Simulation summary

At the DFT-PBE level, BiVO4 (space group P3121, #152) shows a total magnetic moment per formula unit of 0.00 μB.

According to r2SCAN+D3(BJ), ZrVS4 (space group P2/m, #10) (remark: another spin order may be lower) has a total magnetic moment per formula unit of 1.00 μB.

At the MS1 level, CrNiO3 (space group R-3, #148) shows a total magnetic moment per formula unit of 0.00 μB.

At the r2SCAN+rVV10 level, NiCo3O3F2 (space group P3m1, #156) shows a total magnetic moment per formula unit of 1.00 μB.

At the DFT-r2SCAN level, YMoC2 (space group Pnma, #62) shows a total magnetic moment per formula unit of 0.00 μB.

At the rev-vdW-DF2 level, MnNiSeS3 (space group Cm, #8) (remark: another spin order may be lower) shows a total magnetic moment per formula unit of 2.34 μB.

At the DFT-r2SCAN level, TiCoRuSi (space group F-43m) shows a total magnetic moment per formula unit of 0.00 μB.

At the DFT-PBEsol level, NpB2Si (space group R-3m, #166) (remark: another spin order may be lower) shows a total magnetic moment per formula unit of 3.49 μB.